First-principles data

Crystal & Space group & System & Method & Remark & Result \\
\hline
wurtzite-stannite Cu$_{2}$Se$_{4}$SiZn & - & Cu–Zn antisite pair, charge: 0 & r2SCAN meta-GGA & - & ΔE for site exchange of a nearby atom pair 0.18 eV \\
Fe5Co & P-3m1 & (10-10) surface, ending in 2 Fe over FeCo & r2SCAN meta-GGA & - & vertical relaxation of surface iron (negative towards the centre of the slab) -0.06 angstrom \\
ScPt5Ge & P4/mmm & - & r2SCAN meta-GGA & - & imaginary part of the interband dielectric function at 0.5 eV 8.4; imaginary part of the interband dielectric function at 0.75 eV 14; imaginary part of the interband dielectric function at 1 eV 15; imaginary part of the interband dielectric function at 1.25 eV 18; imaginary part of the interband dielectric function at 1.5 eV 24; imaginary part of the interband dielectric function at 2 eV 41 \\
CsTlSiTe2S & C2/m & - & r²SCAN+rVV10 & - & ΔE$_{f}$ -0.73 eV per atom \\
UO3 & C2/c & (101) surface & r2SCAN meta-GGA & - & surface energy per unit area 0.63 J/m² \\
Ga$_{2}$GeN$_{4}$Zn & I$\bar{4}$2m & n-type carriers & r²SCAN with spin–orbit coupling & - & Seebeck coefficient at 900 K and a carrier concentration of 1e+18 cm⁻³ -423 uV/K; Seebeck coefficient at 900 K and a carrier concentration of 1e+19 cm⁻³ -232 uV/K; Seebeck coefficient at 900 K and a carrier concentration of 1e+20 cm⁻³ -85 uV/K \\
double perovskite Ba$_{2}$MoNiO$_{6}$ & - & - & DFT (PBEsol) & not the ground state & magnetic moment per atom 0.20 Bohr magnetons per atom \\
Fm-3m Ag(100) on Fm-3m KBr(100) & - & - & r²SCAN+rVV10 & this method failed a lab check: work of separation & ideal work of separation (W$_{sep}$) 0.382 J/m² \\
SrF$_{2}$(111)/WS$_{2}$(0001) stack & - & - & r²SCAN+rVV10 & - & ideal work of separation (W$_{sep}$) 0.268 J/m²; shortest interatomic distance across the interface 2.94 angstrom; potential step due to the interface dipole 0.193 eV \\
Ta on top of F-terminated diamond(100) & - & - & r2SCAN meta-GGA & - & specific interfacial energy -1.50 J/m² \\
CaHgO$_{2}$ & R$\bar{3}$m & at 600 K & r2SCAN meta-GGA & - & phonon thermal conductivity along the a axis 6.6 W/(m·K); LTC along the b-axis 6.6 W/(m·K); lattice part of the thermal conductivity along c 9.6 W/(m·K) \\
Pd$_{5}$VZn & P4/mmm & - & r2SCAN meta-GGA & - & maximum spin moment within an atomic sphere 1.54 μ_B \\
Al$_{4}$Ga$_{4}$Y$_{3}$ & Immm & - & r2SCAN meta-GGA & - & electron occupation of the 3p subshell per aluminum atom 2.1; centre of gravity of the occupied Al 3p states with respect to the Fermi energy -3.82 eV \\
Cu$_{10}$Fe$_{2}$NO$_{25}$Sc$_{11}$Zr & Pm & - & r²SCAN+U & - & energy gain of noncollinear order over the lowest collinear state 0.0 meV per magnetic atom; frozen-geometry noncollinear (NCL) energy gain 0.0 meV per magnetic atom; E(lowest coplanar or collinear) − E(noncoplanar) 0.0 meV per magnetic atom; energy gain ΔE of the lowest spin order identified, collinear or noncollinear, vs. the candidate's own order 0.0 meV per magnetic atom; net magnetic moment per magnetic atom with unconstrained spin directions 0.00 μ_B; magnetization allowing for noncollinear spins 0.00 T \\
CaY6ThC10 & Pm & (001) surface & RPBE & - & N adsorption energy (RPBE) -1.07 eV \\
B$_{6}$Ba$_{2}$MgO$_{12}$ & R$\bar{3}$ & n-type carriers & HSE06 with spin–orbit coupling & - & peak τ-scaled power factor σS²/τ at room temperature under the constraint abs(S) ≥ 100 μV K⁻¹ 3.1 ×10¹⁰ W/(m K² s); peak τ-scaled power factor σS²/τ at 600 K under the constraint abs(S) ≥ 100 μV K⁻¹ 8.2 ×10¹⁰ W/(m K² s); peak τ-scaled power factor σS²/τ at 900 K under the constraint abs(S) ≥ 100 μV K⁻¹ 18 ×10¹⁰ W/(m K² s) \\